DFT results

Task: estimate the r2SCAN+D3(BJ)-ATM result for cubic NbGaSr2O6 [Fm-3m, No. 225].
Answer: unit-cell volume 488.7 Å³ and number of atoms in the cell 40

Task: estimate the r2SCAN+rVV10 result for trigonal TiSnS3Te [P3m1, No. 156].
Answer: unit-cell volume (6 atoms) 140.0 Å³

Task: estimate the GGA-PBEsol result for orthorhombic TlAgS [Pnma, No. 62].
Answer: unit-cell volume 275.4 Å³ and number of formula units Z 4

Task: estimate the GGA-PBEsol result for altaite (PbTe).
Answer: unit-cell volume 266.6 Å³ and number of formula units Z 4